Simulation summary

We ran r²SCAN on a (101̄2)-oriented surface of FeCa₆N₅ [#193] (terminated by Ca over N, Ca, N, Ca and Fe) and found that its displacement of surface calcium atoms away from the middle of the slab is -0.06 Å.

When a (101̄1)-oriented surface of shandite-type Tl₂Pd₃S₂ (terminated by a half-occupied layer of PdTl over S) is calculated with r²SCAN, the displacement of surface thallium atoms away from the middle of the slab is -0.10 Å and the displacement of surface palladium atoms away from the middle of the slab is -0.27 Å.

When a (100)-oriented surface of AuNi₄Tb [#216] (terminated by a half-occupied layer of Au over 2 Ni) is calculated with r²SCAN, the displacement of surface gold atoms away from the middle of the slab is -0.23 Å.

When the (001) surface of BaYAgSe3 [P21/m] (ending in Se over YSe) is calculated with r²SCAN+rVV10, the displacement of surface selenium atoms away from the middle of the slab is 0.05 Å.

When a (101)-oriented surface of RuAgO₄ [#88] (terminated by Ag over O) is calculated with r²SCAN, the displacement of surface silver atoms away from the middle of the slab is -0.30 Å.

When a (001)-oriented surface of RuLaBN [#129] (terminated by N over La) is calculated with r²SCAN, the displacement of surface nitrogen atoms away from the middle of the slab is -0.01 Å.

We ran r²SCAN+U on the (001) surface of Bi2NiMnO6 [P21/c] (ending in BiO over O) and found that its displacement of surface oxygen atoms away from the middle of the slab is -0.08 Å and its displacement of surface bismuth atoms away from the middle of the slab is -0.19 Å.

We ran r²SCAN+rVV10 on a (201̄)-oriented surface of TaFeTe₃ [#11] (terminated by Te over Ta, Te and Fe) and found that its displacement of surface tellurium atoms away from the middle of the slab is -0.14 Å.

When a (101)-oriented surface of tetragonal AlNaH₄ (terminated by Na over H) is calculated with r²SCAN, the displacement of surface sodium atoms away from the middle of the slab is -0.32 Å.

We ran r²SCAN on the (100) surface of PaP2 [P4/nmm] (ending in half a plane of PaP2 over PaP2) and found that its displacement of surface protactinium atoms away from the middle of the slab is -0.40 Å.

When a (110)-oriented surface of AuPt₄Ca₅ [#123] (terminated by AuPt4Ca5 over AuPt4Ca5) is calculated with r²SCAN, the displacement of surface calcium atoms away from the middle of the slab is 0.04 Å, the displacement of surface platinum atoms away from the middle of the slab is -0.19 Å and the displacement of surface gold atoms away from the middle of the slab is -0.24 Å.

We ran r²SCAN on a (001)-oriented surface of AlCu [#12] (terminated by Al over Cu) and found that its displacement of surface aluminum atoms away from the middle of the slab is 0.05 Å.

We ran r²SCAN+rVV10 on a (001)-oriented surface of AlIn₃Sb₄ [#121] (terminated by a half-occupied layer of In over 2 Sb) and found that its displacement of surface indium atoms away from the middle of the slab is -1.40 Å.

When a (010)-oriented surface of BiCd₂O₆As [#36] (terminated by 2 O over OAs) is calculated with r²SCAN, the displacement of surface oxygen atoms away from the middle of the slab is -0.35 Å.

We ran r²SCAN on a (010)-oriented surface of Ta₂ZrC₃ [#71] (terminated by Ta2ZrC3 over Ta2ZrC3) and found that its displacement of surface carbon atoms away from the middle of the slab is 0.01 Å, its displacement of surface tantalum atoms away from the middle of the slab is -0.18 Å and its displacement of surface zirconium atoms away from the middle of the slab is 0.00 Å.

We ran r²SCAN on a (100)-oriented surface of olivine-type ScLiSiO₄ (terminated by Sc over 2 O) and found that its displacement of surface scandium atoms away from the middle of the slab is -0.35 Å.